[vdW-DF] Pb₃Si₁₃ (R3m, no. 160) (remark: doubtful: it includes the strain energy of another functional's geometry): ΔHf = 0.3 eV/atom
[r2SCAN] Tc₃Sn (Pmmn, no. 59), no spin: ΔHf = 0.1 eV/atom
[r2SCAN] HoNi₂Si₃ (I4/mmm, no. 139): ΔHf = -0.7 eV/atom
[PET-OMat-S (machine-learned potential)] Hf₂Si₃Ge₅ (R3m, no. 160): ΔHf = 0.3 eV/atom